Simulation summary

At the r2SCAN level, trigonal RuZn2Zr3 (P-3m1) shows an electric field gradient (EFG) Vzz at ruthenium nuclei of 1.40 ×10²¹ V/m², a Ru-site field-gradient asymmetry parameter of 0.00, an absolute value of the nuclear quadrupole coupling constant of ruthenium of 15.6 MHz, a highest nuclear quadrupole resonance frequency of ruthenium of 4.68 MHz, an electric field gradient (EFG) Vzz at zinc nuclei of 0.06 ×10²¹ V/m² and a Zn-site field-gradient asymmetry parameter of 0.00. According to r2SCAN+rVV10, hexagonal lanthanum platinum bismuthide (P63mc) has a formation energy per atom of -1.08 eV/atom. At the r2SCAN level, tetragonal Ga4HfRu5 (P4/mmm) shows a volume per atom of 14.2 Å^3/atom. At the HSE06 level, tetragonal ordered BeSn0.5Ge0.5P2 (I-4) (-1% biaxial strain parallel to (001)) shows a calculated energy gap of 1.57 eV. According to DD-RSH-CAM, a vacancy on the Se sublattice in orthorhombic Cd3S2Se (Fdd2) (remark: further charges may be stable) has a (2+/0) transition level above the valence band of 1.62 eV and a (2+/0) transition level below the conduction band of 0.81 eV. According to r2SCAN, tetragonal AuPd5Pt4 (P4/mmm) has a plasma energy of 5.95 eV, a Fermi-surface rms average of vF of 3.95 ×10⁵ m/s, a ρ0λ product of 7.03 ×10⁻¹⁶ Ω m², a lowest free-carrier plasma energy of 5.03 eV, an ωp,max of 6.36 eV and a best-axis ρλ of 5.85 ×10⁻¹⁶ Ω m². At the r2SCAN level, orthorhombic CrMnZn (Imm2) shows a plasma energy of 3.52 eV, a Fermi-surface rms average of vF of 4.83 ×10⁵ m/s, a ρ0λ product of 21.8 ×10⁻¹⁶ Ω m², a lowest free-carrier plasma energy of 1.14 eV, an ωp,max of 4.93 eV and a best-axis ρλ of 10.3 ×10⁻¹⁶ Ω m². According to r2SCAN+rVV10, tetragonal dizirconium silicide (101) on a monoclinic strontium dialuminate (110) substrate has a minimum atom–atom distance between film and substrate of 2.05 Å and an interface dipole potential of 0.948 eV.